DFT results

WInO4F (C2/m) was studied in DFT (r2SCAN), where its W–O nearest-neighbor distance equals 1.77 Å and its In–F nearest-neighbor distance equals 2.10 Å.
the Ca-Pd-Bi compound Ca3Pd4Bi2 (C2/m) was studied in DFT (r2SCAN), where its dNN(Pd–Pd) equals 2.67 Å, its Pd–Bi nearest-neighbor distance equals 2.76 Å and its Ca–Pd nearest-neighbor distance equals 2.91 Å.